| compound | symmetry | functional | result |
|---|---|---|---|
| Li5AgV2S6Se2 | #8 | r2SCAN | volume of the conventional unit cell 851.1 Å³; number of formula units Z 2; volume per atom 26.60 Å³ |
| ordered LiHg0.5Cd0.5 | #216 | PBEsol | cell volume V (16 atoms) 285.9 Å³ |
| Pd7Ga3 | C2/m | r2SCAN | cell volume V 293.0 Å³; number of atoms in the cell 20 |
| MgZn2O3 | #36 | r²SCAN+rVV10 | unit-cell volume 282.0 Å³; number of atoms in the cell 24 |
| ZrTi2Co6Ge3 | #71 | r²SCAN+rVV10 | cell volume 303.1 Å³; number of formula units Z 2 |
| Rb2AlH5 | #123 | r2SCAN | conventional cell volume 138.8 Å³; number of formula units Z 1; volume per atom 17.35 Å³ |
| CrFeBP | #31 | PBE | unit cell volume 78.30 Å³; number of formula units Z 2 |
| YScMnNiIr | P4/nmm | r2SCAN | volume of the conventional unit cell (80 atoms) 1471 Å³ |
| NaHg2O2I | #180 | r2SCAN | unit cell volume 392.4 Å³; number of formula units Z 3 |
| BaGeSi | #62 | r2SCAN | unit cell volume (24 atoms) 724.3 Å³; volume per atom 30.18 Å³ |
| Li4CuNCl2 | #71 | PET-MAD-S 1.6+D3(BJ) (machine-learned potential) | conventional cell volume (Z = 2) 244.3 Å³ |
| LaMnRu | #74 | r2SCAN | volume of the conventional unit cell (12 atoms) 241.2 Å³; volume per atom 20.10 Å³ |
| Ti4SnS8 | #166 | r2SCAN | volume of the unit cell (hexagonal axes, Z = 3) 831.9 Å³ |
| PbSi2CGe2 | P3m1 | WC | conventional cell volume (6 atoms) 124.3 Å³ |
| Ho6CoBi2 | #189 | r2SCAN | cell volume V (Z = 1) 244.3 Å³; volume per atom 27.14 Å³ |
| CaCu2Si2 | #139 | LDA | cell volume 153.5 Å³; number of atoms in the cell 10 |
| Mg2Bi2S4BrCl | Cm | B3LYP+SOC | volume of the unit cell (20 atoms) 510.2 Å³ |
| Mn3Cu2Cd3 | #71 | r2SCAN | cell volume (Z = 2) 262.0 Å³ |
| LaPt12Cu21Zn2 | #148 | r2SCAN | unit-cell volume (hexagonal axes, 108 atoms) 1461 Å³ |
| full-Heusler TiRu2Al | - | PBEsol | unit cell volume 218.8 Å³; number of formula units Z 4; volume per atom 13.67 Å³ |
| SnBiBr | #156 | PBE+D3(BJ) | unit cell volume 99.75 Å³; number of atoms in the cell 3 |
| antifluorite sodium telluride | - | optB88-vdW | conventional cell volume (12 atoms) 386.7 Å³; volume per atom 32.23 Å³ |
| TlSeO3F | #11 | r²SCAN+D3(BJ)-ATM | volume of the unit cell (12 atoms) 192.2 Å³ |
| Na3CdF6 | #146 | BEEF-vdW | unit cell volume (hexagonal axes) 458.1 Å³; number of atoms in the cell 30 |